Computed values

VSeBr (C2/m)
functional: r2SCAN+rVV10
Curie temp.: 271 K
magnetic transition temperature (MFA): 1230 K
Curie–Weiss θ: 1230 K
bandwidth of spin-wave excitations: 589 meV

CdIn2GeN4 (I-42m)
functional: a fit to the RPA's screening (on r2SCAN's bands)
inverse screening length: 1.35 Å⁻¹

Th4P3S (R-3m)
functional: r2SCAN meta-GGA
ρλ along the worst axis: 14.6 ×10⁻¹⁶ Ω m²

Y2PdSn6 (Cmmm)
functional: r2SCAN meta-GGA
Y-site V_zz: 0.88 ×10²¹ V/m²
asymmetry parameter η of the Y EFG tensor: 0.14
Pd-site V_zz: 0.61 ×10²¹ V/m²
asymmetry parameter η of the Pd EFG tensor: 0.91
magnitude of the Pd quadrupole coupling constant: 9.68 MHz
highest ν_NQR(Pd): 2.60 MHz